crystal  symmetry  case  functional  remark  net moment [μB per atom]
tetragonal Hf<sub>5</sub>Co<sub>4</sub>Pt  P4/mmm, No. 123  -  r²SCAN  -  0.0
monoclinic Y<sub>6</sub>Ir<sub>2</sub>O  P2<sub>1</sub>/c, No. 14  -  r²SCAN  the magnetic order is undecided  0.0
orthorhombic SrMgFe<sub>2</sub>  Cmmm, No. 65  -  r²SCAN  the magnetic order is undecided  1.4
SrGa2O4  Ama2  -  HSE  -  0.0
monoclinic VP<sub>2</sub>O<sub>7</sub>  P2<sub>1</sub>, No. 4  -  r2SCAN+U  -  0.1
orthorhombic Ag<sub>2</sub>CuF<sub>6</sub>  Pnnn, No. 48  -  r²SCAN  the magnetic order is undecided  0.1
VMo2TaSe8  P3m1  -0.75% uniaxial strain along [11-20]  mBEEF  -  0.1
cubic YUF<sub>6</sub>  Fm-3m, No. 225  -  r2SCAN+U  -  0.4
tetragonal Mn(NH<sub>2</sub>)<sub>2</sub>  I-42d, No. 122  -  r2SCAN+rVV10  -  0.0
Ta2Mn3Fe  R-3m  -  r²SCAN  -  0.0
monoclinic Y<sub>4</sub>CP  C2/c, No. 15  -  r2SCAN+rVV10  -  0.1
orthorhombic Ba<sub>5</sub>Sr  Cmmm, No. 65  -  r²SCAN  -  0.0